Calculated properties

1. dysprosium arsenate (I4<sub>1</sub>/amd): MACE-MPA-0 (machine-learned potential) unit cell volume 327.3 Å³, number of formula units Z 4
2. Ir7Pb (Fm-3m): SG4 unit cell volume 477.2 Å³, number of atoms in the cell 32
3. Cu₂MgSiTe₄ (I4̄2m): r2SCAN+rVV10 unit cell volume (Z = 2) 438.4 Å³
4. Nb<sub>12</sub>SnSi<sub>5</sub>C<sub>6</sub> (P-62m): DFT-r2SCAN unit cell volume (24 atoms) 342.0 Å³
5. La<sub>4</sub>AgZn<sub>2</sub>Al (C2): DFT-PBEsol unit cell volume 1240 Å³, number of formula units Z 6
6. AuCuIn4 (I422): MACE-MPA-0 (machine-learned potential) unit cell volume (12 atoms) 260.6 Å³
7. MgZn<sub>2</sub>Si<sub>3</sub>N<sub>6</sub> (Cm): PBE+D3(BJ) unit cell volume (Z = 2) 253.5 Å³, volume per atom 10.56 Å³
8. RaMoO<sub>3</sub> (P4/mmm): r2SCAN+U unit cell volume 70.20 Å³, number of formula units Z 1
9. Mg<sub>2</sub>Rh (I4/mcm): DFT-r2SCAN unit cell volume 220.7 Å³, number of atoms in the cell 12
10. Y<sub>2</sub>Be<sub>17</sub> (R-3m): DFT-r2SCAN unit cell volume (hexagonal axes) 584.2 Å³, number of formula units Z 3
11. Sn2Zn5S7 (R3m): r2SCAN+rVV10 unit cell volume (hexagonal axes) 927.4 Å³, number of formula units Z 3, volume per atom 22.08 Å³
12. In4GaP3As2 (R3m): DFT-PBEsol unit cell volume (hexagonal axes) 762.5 Å³, number of formula units Z 3
13. Sc<sub>2</sub>C<sub>3</sub>N<sub>6</sub> (R-3c): PET-OMAD-S (machine-learned potential) unit cell volume (hexagonal axes, 66 atoms) 883.4 Å³, volume per atom 13.39 Å³
14. Sc<sub>3</sub>InN<sub>2</sub> (P6<sub>3</sub>/mmc): DFT-r2SCAN unit cell volume 182.7 Å³, number of formula units Z 2
15. CoMoCl<sub>6</sub> (C2): r2SCAN+U unit cell volume (Z = 2) 411.4 Å³
16. Pb<sub>3</sub>Sn<sub>2</sub>S<sub>2</sub>Te<sub>3</sub> (C2): MACE-MPA-0 (machine-learned potential) unit cell volume 626.4 Å³, number of formula units Z 2
17. Nb<sub>3</sub>CoNi<sub>2</sub>Si<sub>3</sub> (P3m1): MACE-MPA-0 (machine-learned potential) unit cell volume (9 atoms) 136.7 Å³, volume per atom 15.19 Å³
18. Ba<sub>2</sub>SnTiO<sub>6</sub> (Fm-3m): DFT-PBE unit cell volume (40 atoms) 550.9 Å³, volume per atom 13.77 Å³
19. Cu2MnIn (Fm-3m): PET-OMat (a learned potential that was trained on PBE), at its own relaxed structure and not DFT's unit cell volume 236.3 Å³, number of atoms in the cell 16, volume per atom 14.77 Å³
20. NaAc(CO<sub>3</sub>)<sub>2</sub> (Pmc2<sub>1</sub>): DFT-r2SCAN unit cell volume (Z = 2) 255.0 Å³
21. La<sub>6</sub>InGa (P-6m2): DFT-r2SCAN unit cell volume 251.3 Å³, number of formula units Z 1
22. InGe (I-4m2): DFT-PBEsol unit cell volume 87.79 Å³, number of atoms in the cell 4
23. Ca<sub>2</sub>Rh (I4/mmm): TM unit cell volume 156.7 Å³, number of atoms in the cell 6, volume per atom 26.11 Å³
24. InGaAlSb<sub>3</sub> (Imm2): PET-OMat-S (machine-learned potential) unit cell volume (12 atoms) 386.2 Å³